First-principles data

Compound  Space group  Theory  Result
Ni₂RuSi₆  I4/mmm  PET-OMat-S (machine-learned potential)  unit cell volume (Z = 2) 250.9 Å³
NbLi₆NaO₆  R3̄m  DFT (r2SCAN)  unit cell volume (hexagonal axes, 42 atoms) 408.7 Å³